Computed values

With HSE06 hybrid DFT, we obtain for Ca2Al3O6 in I-43m a calculated bandgap energy of 1.79 eV.
Calculations on RhAuAl2 in P4/mmm with r2SCAN meta-GGA yield an average Bader volume per Rh atom of 22.8 Å^3, an average Bader volume per Au atom of 23.7 Å^3 and an average Bader volume per Al atom of 6.0 Å^3.
With r2SCAN meta-GGA, we obtain for AlVO4 in P-1 (at 600 K) a frequency at which the normalised accumulated lattice thermal conductivity reaches 50% of 69 cm^-1 and a frequency at which the normalised accumulated lattice thermal conductivity reaches 90% of 241 cm^-1.
With r²SCAN+U, we obtain for MgCo2V2O8 in C2/m a max. phonon frequency of 909 cm^-1, a highest zone-centre LO frequency of 906 cm^-1, an average phonon frequency of 393 cm^-1, a Debye temperature θD from the average phonon frequency of 755 K, a widest gap in the phonon density of states of 149 cm^-1 and a vibrational energy at 0 K of 73.2 meV atom⁻¹.
Calculations on Re(0001) on La2SiO5(−101) (X1 oxyorthosilicate structure) with r²SCAN+rVV10 with HSE06 band edges yield a Schottky barrier to the conduction band of 2.38 eV.
Calculations on Ti2CoNiIr2Al2 in P-4m2 with r2SCAN meta-GGA yield a net magnetization of 0.00 μB per atom.
With r2SCAN meta-GGA, we obtain for CaRhSn3 in I4mm a reflectivity for light of wavelength 450 nm of 54 %, a reflectivity for light of wavelength 550 nm of 55 %, a reflectivity for light of wavelength 633 nm of 53 % and a reflectivity for light of wavelength 650 nm of 54 %.
With HSE06 + SOC, we obtain for K2NaGaAs2 in Ibam a Sa (undoped, 900 K) of -623 uV/K, an intrinsic Seebeck coefficient along the b axis at 900 K of -964 uV/K and an intrinsic c-axis thermopower at 900 K of -854 uV/K.
Calculations on Ca3Pd2Au2 in C2/m with r2SCAN meta-GGA yield a volume-normalised absorption cross-section of a small spherical particle in water over 400–700 nm of 29 μm²/μm³ and a volume-normalised absorption cross-section of a small spherical particle in water over 700–1350 nm of 8.6 μm²/μm³.
Calculations on Na2CaUF8 in I-4m2 with r²SCAN+U yield a ΔE_hull of 9 meV atom⁻¹ and a density of 4.84 g/cm^3.
Calculations on Ni8PdPt6 in C2/m with r2SCAN meta-GGA yield a Ni 3d projected DOS at the Fermi level (states/eV per Ni atom) of 1.07, a Pd 4d projected DOS at the Fermi level (states/eV per Pd atom) of 0.53 and a Pt 5d projected DOS at the Fermi level (states/eV per Pt atom) of 0.53.
With r2SCAN meta-GGA, we obtain for YRh4P2 in P4_2/mnm a formation energy of -0.99 eV/atom.
With r²SCAN+rVV10, we obtain for amorphous Sb36Te34Se30 (remark: a learned potential made the glass; this method failed its lab check; its conductivities tend to be low) a κAF(100 K) of 0.155 W m⁻¹ K⁻¹, a κAF(150 K) of 0.162 W m⁻¹ K⁻¹, a κAF(200 K) of 0.165 W m⁻¹ K⁻¹, a κAF(250 K) of 0.167 W m⁻¹ K⁻¹, a κAF(400 K) of 0.168 W m⁻¹ K⁻¹ and a κAF(500 K) of 0.169 W m⁻¹ K⁻¹.
With r²SCAN+U, we obtain for Ba4Sr4PbFe4Hf2O16Br6 in Pmna a net magnetization of 0.00 μB per atom.
With HSE06 hybrid DFT, we obtain for an aluminum–scandium defect pair (Al(Si)–Sc(Si)) in 4H-SiC a pairing energy (positive means attraction) for (Al(Si)–Sc(Si))^{0} formed from Al(Si)^{0} + Sc(Si)^{0} of 0.39 eV, a pairing energy (positive means attraction) for (Al(Si)–Sc(Si))^{1-} formed from Al(Si)^{1-} + Sc(Si)^{0} of 0.20 eV and a pairing energy (positive means attraction) for (Al(Si)–Sc(Si))^{2-} formed from Al(Si)^{1-} + Sc(Si)^{1-} of -0.45 eV.
Calculations on YCu3O4 in Pm-3n with r²SCAN+U yield a density of states at the Fermi energy of 0.22 per eV per atom.